orthorhombic ordered Ta0.75Nb0.25Mn in Pmmm by r²SCAN -> ε′(633 nm) 21, imaginary part of the dielectric function at 633 nm 37
hexagonal ScZn2 in P-62m by r²SCAN -> ε′(633 nm) -3.0, imaginary part of the dielectric function at 633 nm 24
Ni2Pd3Cu in P4/mmm by r²SCAN -> ε′(633 nm) -14, imaginary part of the dielectric function at 633 nm 19
EuPd3Al2 in P6/mmm by r²SCAN -> ε′(633 nm) -13, imaginary part of the dielectric function at 633 nm 14
tetragonal NbNi12Ge3 in P4/mmm by r²SCAN -> ε′(633 nm) -12, imaginary part of the dielectric function at 633 nm 29
Y3ZrAl8 in P3m1 by r²SCAN -> ε′(633 nm) 4.6, imaginary part of the dielectric function at 633 nm 27
In3AsS2 in Immm by r²SCAN -> ε′(633 nm) 0.15, imaginary part of the dielectric function at 633 nm 4.2
PtVS2 in R-3m by r²SCAN -> ε′(633 nm) -1.4, imaginary part of the dielectric function at 633 nm 16
tetragonal Sr2NiNbO6 in I4/m by r2SCAN+U -> ε′(633 nm) 3.4, imaginary part of the dielectric function at 633 nm 2.0
orthorhombic SrMg6Zn6 in Immm by r²SCAN -> ε′(633 nm) -26, imaginary part of the dielectric function at 633 nm 21
CeGa2Al2 in I4/mmm by r²SCAN -> ε′(633 nm) 1.3, imaginary part of the dielectric function at 633 nm 24
Sr3Ca12Al in P4/mmm by r²SCAN -> ε′(633 nm) -9.5, imaginary part of the dielectric function at 633 nm 5.6